Computed values

Compound & Symmetry & System & Functional & Remark & Formation energy [eV/atom] & experiment \\
\hline
Zr4CoNiBi2 & Pm & - & r2SCAN & - & -0.4 & - \\
CdCu6In & P-6m2, hexagonal & - & PBEsol & - & 0.0 & - \\
CrFePt6 & P4/mmm, tetragonal & - & r2SCAN & - & -0.3 & - \\
Cs3AuS & Pnma, orthorhombic & - & r2SCAN+rVV10 & - & -0.8 & - \\
ZrRuCoSi2 & I-4m2, tetragonal & - & PBEsol & - & -0.8 & - \\
Mn5AgGe4 & Cm, monoclinic & - & r2SCAN & - & -0.1 & - \\
BaV8O16 & P-1, triclinic & - & r2SCAN+U & - & -2.6 & - \\
ordered CrSCl0.5I0.5 & Pmm2, orthorhombic & - & r2SCAN+rVV10 & - & -1.1 & - \\
Sn2Se3 & R-3m, rhombohedral & atomically thin sheet, 1 ML & HSE06+D3(BJ) & doubtful: it includes the strain energy of another functional's geometry & -0.3 & - \\
ZrSe2Cl2 & P-1, triclinic & - & PET-OMAD-S+D3(BJ) (machine-learned potential) & - & -1.4 & - \\
Y2PdAuAl4 & Amm2, orthorhombic & - & PET-OMat-S (machine-learned potential) & - & -0.8 & - \\
rhombohedral FeF3 & - & - & HSE06 & not the ground state & -2.7 & formation enthalpy -1042 kJ/mol (298 K) \\
Cs2SrU2O7 & I4/mmm, tetragonal & - & r2SCAN+U & - & -3.1 & - \\
rock-salt BaTe & Fm-3m, cubic & - & MS2 & - & -1.9 & formation enthalpy -64.4 kcal/mol (298 K) \\
Bi2PbO5 & Cmc2_1, orthorhombic & - & PBEsol & - & -1.1 & - \\
La5S7 & C2/m, monoclinic & - & r2SCAN+rVV10 & - & -2.5 & - \\